Computed values

r2SCAN+rVV10 gives Bi$_2$In$_2$NaCs (P$\bar{3}$m1) an electronic density of states N(E$_F$) with SO coupling of 0.21 per eV per atom.